With DFT-r2SCAN, we obtain for CaGe2NbO7 (space group C2) a field gradient Vzz (Ca) of 4.46 ×10²¹ V/m², a field gradient's asymmetry (Ca) of 0.70, a quadrupole coupling size (Ca) of 4.40 MHz, a highest NQR line (Ca) of 0.894 MHz, a field gradient Vzz (Ge) of -6.06 ×10²¹ V/m² and a field gradient's asymmetry (Ge) of 0.85.